DFT results

* tetragonal CdGeAs<sub>2</sub> (110)/tetragonal CuInSe<sub>2</sub> (110) interface: hybrid DFT (HSE06) (remark: not checked against measurements) valence offset (film less substrate) 0.25 eV, conduction offset (film less substrate) -0.03 eV
* orthorhombic P (010)/tetragonal SnO<sub>2</sub> (100) interface: r²SCAN+rVV10 with HSE06 band edges valence offset (film less substrate) 3.12 eV, conduction offset (film less substrate) 0.665 eV